Computed values

| compound | space group | method | highest plasma frequency ω_p in any direction [eV] | maximum-to-median ratio of the three principal plasma frequencies |
|---|---|---|---|---|
| La3Ge2Br3 | C2/m | r2SCAN+rVV10 | 2.94 | 4.0 |
| CsKNi3As3 | Amm2 | r2SCAN+rVV10 | 4.73 | 5.0 |
| Y4CI5 | C2/m | r2SCAN+rVV10 | 2.53 | 2.3 |
| BaGe6 | Cmcm | r2SCAN+rVV10 | 7.33 | 4.1 |